{"formula": "Sb2RuCoO6", "sg": "P4mm", "xc": "rev-vdW-DF2", "unit cell volume (10 atoms) [Å³]": 128.5}
{"formula": "C1 Mg1 N2 Ti2", "sg": "P-3m1, no. 164", "xc": "r2SCAN", "unit cell volume [Å³]": 59.52, "number of atoms in the cell": 6, "volume per atom [Å³]": 9.920}
{"formula": "Ge2 H6 K1 Na1", "sg": "Pm, no. 6", "xc": "PET-OMat-S (machine-learned potential)", "remark": "doubtful: it relaxed to a cell whose proportions differ from the given one's by over 8%", "unit cell volume (10 atoms) [Å³]": 175.8, "volume per atom [Å³]": 17.58}
{"formula": "Nb1 P2 Sc1", "sg": "R3m, no. 160", "xc": "MACE-MPA-0 (machine-learned potential)", "unit cell volume (hexagonal axes, Z = 3) [Å³]": 204.6}
{"formula": "Cu1 Ga2 P1 S2", "sg": "I-4m2, no. 119", "xc": "HSE06", "unit cell volume [Å³]": 233.5, "number of formula units Z": 2}
{"formula": "B20 PtAl", "sg": "P213", "xc": "PET-MAD-S 1.6 (machine-learned potential)", "unit cell volume [Å³]": 116.4, "number of formula units Z": 4}
{"formula": "Fe1 Ti1", "sg": "Pm-3m, no. 221", "xc": "LAK", "unit cell volume [Å³]": 26.63, "number of formula units Z": 1}
{"formula": "Bi2 Ga1 Sb1 Te6", "sg": "Cm, no. 8", "xc": "rev-vdW-DF2", "unit cell volume [Å³]": 650.2, "number of formula units Z": 2}
{"formula": "Cd1 Na1 S3 Sb1", "sg": "C2/c, no. 15", "xc": "r²SCAN+rVV10", "unit cell volume [Å³]": 1092, "number of atoms in the cell": 48}
{"formula": "Cu6 Se8 Ta1 V1", "sg": "P-4m2, no. 115", "xc": "r2SCAN", "unit cell volume (Z = 1) [Å³]": 355.4, "volume per atom [Å³]": 22.21}
{"formula": "NiSb", "sg": "Fm-3m", "xc": "MACE-MPA-0 (machine-learned potential)", "unit cell volume [Å³]": 147.7, "number of atoms in the cell": 8}
{"formula": "ScZrSnC", "sg": "P-3m1", "xc": "LDA", "unit cell volume (Z = 2) [Å³]": 138.5}
{"formula": "C11H9Cl2N3O", "sg": "P-1, no. 2", "xc": "r²SCAN+rVV10", "unit cell volume (52 atoms) [Å³]": 526.2}
{"formula": "Nb3 O8 Ta1", "sg": "C222, no. 21", "xc": "WC", "unit cell volume [Å³]": 281.8, "number of formula units Z": 2}
{"formula": "Au1 In1 Ni2", "sg": "P4/mmm, no. 123", "xc": "PET-OMat-S (machine-learned potential)", "unit cell volume (Z = 1) [Å³]": 59.41}
{"formula": "Mo1 O6 Pa1 Sc1", "sg": "P-31c, no. 163", "xc": "r2SCAN", "unit cell volume (18 atoms) [Å³]": 230.2}